| formula | space group | system | functional | result |
|---|---|---|---|---|
| Ba3Cr2ZrO9 | C2 | - | r2SCAN+U | mean Bader charge (Ba) 1.57 e; mean Bader charge (Cr) 2.07 e; mean Bader charge (Zr) 2.59 e; mean Bader charge (O) -1.27 e |
| Si2Te3 (silicon telluride) | No. 162 | at 300 K | r2SCAN+rVV10 | cubic forces at classical thermal displacements percent of harmonic 19; four phonon percent of heat carrying phonons scattering 5; tunnelling percent of conductivity 5 |
| Ti2GeSi3 | No. 20 | - | r2SCAN meta-GGA | phonon energy below which half of the resistivity at 77 K lies 23 meV |
| chalcopyrite zinc tin nitride | No. 122 | (001) surface, Sn (out of ZnSn) termination above 2 N, from the bulk band edges | r2SCAN meta-GGA | surface electron affinity 4.9 eV |